C1 Ga1 N5 Sr4 in P2_1/c, monoclinic was studied in r2SCAN, where its unit-cell volume (44 atoms) equals 738.8 Å³.